Computed values

Ba2V2O7 in P-1; HSE; calculated band gap: 4.5 eV
crystalline Rh3Mo in contact with a-Al2O3, with 2 O/nm² at the interface; r²SCAN with HSE06 band edges (remark: a learned potential made the glass; doubtful); hole barrier: 3.41 eV